DFT results

formula	symmetry	case	method	remark	result
Cs$_3$AuPo	P6$_3$/m, no. 176	-	r²SCAN+rVV10	-	calculated band-gap energy (incl. SOC) 0.00 eV
BaGa$_4$Te$_7$	Pmn2$_1$, no. 31	-	r²SCAN+rVV10	-	shear modulus μ 12 GPa; E 31 GPa
NiPt$_3$	Pm$\bar{3}$m, no. 221	on the lattice of NiCd3	PBEsol	doubtful	average band velocity magnitude at E$_F$ 2.396 10⁵ m/s
NaCaGdF$_6$	P3, no. 143	-	r2SCAN	-	Ca NQCC (absolute value) 0.429 MHz; highest Ca NQR frequency 0.092 MHz; principal component of the electric field gradient at the gadolinium site -2.41 ×10²¹ V/m²; (V$_{xx}$ − V$_{yy}$)/V$_{zz}$ at the Gd site 0.00; Gd NQCC (absolute value) 74.2 MHz; highest Gd NQR frequency 37.1 MHz